Simulation summary

* PZT 60/40 (Cmm2): DFT (r2SCAN) (remark: has imaginary modes) lowest phonon frequency ω_min (imaginary shown as negative) -47 cm⁻¹, highest lattice vibrational frequency 851 cm⁻¹, maximum ωLO(Γ) 790 cm⁻¹
* CaCsPS₄ (P2₁/m): r²SCAN+rVV10 (remark: has imaginary modes) lowest phonon frequency ω_min (imaginary shown as negative) -59 cm⁻¹, highest lattice vibrational frequency 602 cm⁻¹, maximum ωLO(Γ) 602 cm⁻¹